Computed values

SiS3 (P-1) / the learned potential PET-MAD, at its own relaxed structure and not DFT's / volume V after geometry optimisation with a machine-learned force field 26.98 Å3/atom / ML-potential energy of formation for structures optimised with the same potential -0.556 eV atom⁻¹ / MLIP energy above competing phases (MLIP-relaxed structures) 13 meV atom⁻¹
orthorhombic magnesium iridium oxide Mg₃IrO₅ (Cmcm) / the learned potential PET-MAD, at its own relaxed structure and not DFT's / volume V after geometry optimisation with a machine-learned force field 10.03 Å3/atom / ML-potential energy of formation for structures optimised with the same potential -2.134 eV atom⁻¹ / MLIP energy above competing phases (MLIP-relaxed structures) 171 meV atom⁻¹